Computed values

r²SCAN run on Ta2Ru (I4/mmm) finished: lattice constant a = 3.181 Å, lattice constant c = 9.761 Å, density = 15.56 g/cm³, mean distance to the nearest neighbour = 2.755 Å, shortest distance between two atoms = 2.755 Å
derived from AMSET without the carriers' screening of phonons (r2SCAN's bands fitted to HSE06's, with spin-orbit coupling), and from the phonons' Boltzmann equation (r2SCAN+rVV10) run on rhombohedral GaAlAsP (R3m) finished: peak figure of merit with holes at 600 K for the lattice scaled from 300 K = 0.073
r²SCAN run on tetragonal V5W2Cr (I4/mmm) finished: volume = 13.7 Å³ per atom
HSE06 run on P in place of Si at the interface of TiN(111) on 4H-SiC(0001), 3.05×10¹⁴ per cm² (remark: carriers limit the shift; a lone dopant may differ; an idealized interface; the same calculation in r2SCAN failed its lab check on Si and Ge) finished: shift of the electron barrier (doped less clean) = -1.34 eV